When La$_{3}$(CN$_{2}$)$_{4}$I in P2$_{1}$/m is calculated with r2SCAN+rVV10, the conventional cell volume (Z = 2) is 510.1 Å³.
When SiSn in P6$_{3}$/mmc is calculated with DFT-r2SCAN, the conventional cell volume (4 atoms) is 90.17 Å³ and the volume per atom is 22.54 Å³.
We ran DFT (LDA) on HfSe in F-43m and found that its conventional cell volume (Z = 4) is 200.4 Å³.
We ran r2SCAN+rVV10 on Hg$_{2}$InBi$_{5}$ in Cm and found that its conventional cell volume (Z = 2) is 481.3 Å³ and its volume per atom is 30.08 Å³.
When Nb$_{2}$CuAl in Pmmm is calculated with rev-vdW-DF2, the conventional cell volume (Z = 1) is 63.84 Å³ and the volume per atom is 15.96 Å³.
We ran DFT (LDA) on B$_{2}$NSb in P3m1 and found that its conventional cell volume (12 atoms) is 161.8 Å³.
When NbTeBr in C2/m is calculated with r2SCAN+D4, the conventional cell volume (12 atoms) is 321.8 Å³ and the volume per atom is 26.82 Å³.
We ran EAM (force field) on Ti5MoCo4 in P4/mmm and found that its conventional cell volume is 147.4 Å³ and its number of atoms in the cell is 10.